Computed values

Sr2La2Sb3 (I213) was studied in PBEsol, at 300 K with vibrations, where its V(300 K) from PBEsol including phonons equals 33.18 Å³ per atom.
hexagonal KLiTe (P6$_{3}$/mmc) was studied in r²SCAN+rVV10, where its bulk elastic modulus equals 21 GPa.
tetragonal NbRu$_{2}$Ti (P4/mmm) was studied in DFT-PBEsol, where its cell volume per atom equals 14.8 Å³ per atom.
Y2BiThO4 (P4/mmm) was studied in r²SCAN+rVV10, where its photon-energy span of the optically clear window above the lowest-lying plasmon mode equals 0.79 eV, its photon-energy span of the hyperbolic band equals 1.67 eV, its chroma in the L*a*b* color space equals 35, its lightness L* equals 42, its CIE a* equals 34 and its b* (yellowness/blueness) equals -9.